DFT results

Compound & Symmetry & Case & Method & Remark & Result & measured \\
\hline
KFeSi3O8 & P3 & - & r²SCAN+U & - & crystallographic density D_x 2.65 g cm⁻³; energy above the lowest-energy combination of other phases 41 meV per atom & KFeSi3O8 (Fe-microcline, P-1): density 2.727 g/cm³ (298 K, X-ray diffraction) \\
BCaNNi & P4/nmm & - & r2SCAN & - & crystallographic density D_x 4.40 g cm⁻³; energy above the lowest-energy combination of other phases -59 meV per atom; cohesive energy 5.41 eV per atom; N(E_F) 0.12 per eV per atom & density 4.309 g/cm³ (tetragonal, from X-ray cell) \\
Ge2Sb2Se3Te2 & P3m1 & - & vdW-DF3-opt2 & - & crystallographic density D_x 6.01 g cm⁻³; energy above the lowest-energy combination of other phases 30 meV per atom & - \\
Cl6InKRb2 & Fm-3m & - & r²SCAN+rVV10 & - & crystallographic density D_x 2.85 g cm⁻³; cohesive energy 3.29 eV per atom & - \\
RuO2 & P42/mnm & - & PBEsol & - & crystallographic density D_x 7.17 g cm⁻³; energy above the lowest-energy combination of other phases -193 meV per atom; N(E_F) 0.57 per eV per atom & density 6.97 g/cm³ (rutile) \\
NiTe5Zn3 & Pm & - & r²SCAN+rVV10 & - & crystallographic density D_x 6.21 g cm⁻³; energy above the lowest-energy combination of other phases 44 meV per atom; cohesive energy 2.89 eV per atom; N(E_F) 0.18 per eV per atom & - \\
CS3Y4 & I4/mmm & - & r2SCAN & - & crystallographic density D_x 4.77 g cm⁻³; energy above the lowest-energy combination of other phases 62 meV per atom; cohesive energy 6.00 eV per atom; N(E_F) 0.30 per eV per atom & - \\
AlBr8Cu2In & C2 & 1/1 superlattice & HSE06 & - & crystallographic density D_x 3.734 g cm⁻³; average nearest-neighbour interatomic distance 2.410 Å; lattice parameter along the a axis 8.667 Å; unit-cell parameter b 10.73 Å; unit-cell edge length c 8.682 Å; conventional unit cell angle β 90.16 degrees & - \\
amorphous Co66Nb18Ta16 & - & - & r2SCAN & a learned potential made the glass & mass density ρ_m 10.7 g cm⁻³ & - \\
O3VZn & Cc & - & r2SCAN & - & crystallographic density D_x 5.49 g cm⁻³; energy above the lowest-energy combination of other phases 62 meV per atom; cohesive energy 5.11 eV per atom & - \\
tetragonal trinickel phosphide & - & - & r2SCAN & - & crystallographic density D_x 8.08 g cm⁻³; energy above the lowest-energy combination of other phases -16 meV per atom; cohesive energy 4.77 eV per atom; N(E_F) 0.54 per eV per atom & density 7.66 g/cm³ (X-ray) \\
Mn2WO7 & C2/c & - & r²SCAN+U+rVV10 & - & crystallographic density D_x 6.76 g cm⁻³; energy above the lowest-energy combination of other phases 55 meV per atom & - \\